## cubic LaCu3O4 [Pm-3n]
r2SCAN+U results
absorptive part of the interband relative permittivity at 3 eV: 3.2
absorptive part of the interband relative permittivity at 5 eV: 4.7

## Ba2RuIrGa6 [Fm-3m]
r2SCAN results
absorptive part of the interband relative permittivity at 3 eV: 18
absorptive part of the interband relative permittivity at 5 eV: 8.1

## orthorhombic Ta3WRu2 [Imma]
r2SCAN results
absorptive part of the interband relative permittivity at 0.5 eV: 78
absorptive part of the interband relative permittivity at 0.75 eV: 41
absorptive part of the interband relative permittivity at 1 eV: 35
absorptive part of the interband relative permittivity at 1.25 eV: 35
absorptive part of the interband relative permittivity at 1.5 eV: 38
absorptive part of the interband relative permittivity at 2 eV: 32

## tetragonal LaMg2PtAu [I4mm]
r2SCAN results
absorptive part of the interband relative permittivity at 3 eV: 7.7
absorptive part of the interband relative permittivity at 5 eV: 5.7

## Sr2Pd3CuGa4 [P-4m2]
r2SCAN results
absorptive part of the interband relative permittivity at 3 eV: 4.5
absorptive part of the interband relative permittivity at 5 eV: 4.6

## orthorhombic Ca2AuZn [Amm2]
r2SCAN results
absorptive part of the interband relative permittivity at 3 eV: 4.8
absorptive part of the interband relative permittivity at 5 eV: 3.9

## orthorhombic La2RuIrIn4 [Amm2]
r2SCAN results
absorptive part of the interband relative permittivity at 0.5 eV: 39
absorptive part of the interband relative permittivity at 0.75 eV: 24
absorptive part of the interband relative permittivity at 1 eV: 19
absorptive part of the interband relative permittivity at 1.25 eV: 19
absorptive part of the interband relative permittivity at 1.5 eV: 20
absorptive part of the interband relative permittivity at 2 eV: 19

## Zr6NbAu [I4/mmm]
r2SCAN results
absorptive part of the interband relative permittivity at 0.5 eV: 116
absorptive part of the interband relative permittivity at 0.75 eV: 82
absorptive part of the interband relative permittivity at 1 eV: 44
absorptive part of the interband relative permittivity at 1.25 eV: 35
absorptive part of the interband relative permittivity at 1.5 eV: 30
absorptive part of the interband relative permittivity at 2 eV: 27

## cubic LiRhH3 [Pm-3m]
r2SCAN results
absorptive part of the interband relative permittivity at 0.5 eV: 3.5
absorptive part of the interband relative permittivity at 0.75 eV: 3.8
absorptive part of the interband relative permittivity at 1 eV: 4.3
absorptive part of the interband relative permittivity at 1.25 eV: 4.3
absorptive part of the interband relative permittivity at 1.5 eV: 4.0
absorptive part of the interband relative permittivity at 2 eV: 4.3

## tetragonal Ca2BiAs [P4/mmm]
r2SCAN+rVV10 results
absorptive part of the interband relative permittivity at 3 eV: 7.3
absorptive part of the interband relative permittivity at 5 eV: 8.3

## monoclinic La2Mg3Zn2 [C2/m]
r2SCAN results
absorptive part of the interband relative permittivity at 0.5 eV: 65
absorptive part of the interband relative permittivity at 0.75 eV: 50
absorptive part of the interband relative permittivity at 1 eV: 47
absorptive part of the interband relative permittivity at 1.25 eV: 34
absorptive part of the interband relative permittivity at 1.5 eV: 29
absorptive part of the interband relative permittivity at 2 eV: 23

## tetragonal PrFe2Si2 [I4/mmm]
r2SCAN results
absorptive part of the interband relative permittivity at 0.5 eV: 41
absorptive part of the interband relative permittivity at 0.75 eV: 30
absorptive part of the interband relative permittivity at 1 eV: 25
absorptive part of the interband relative permittivity at 1.25 eV: 22
absorptive part of the interband relative permittivity at 1.5 eV: 19
absorptive part of the interband relative permittivity at 2 eV: 13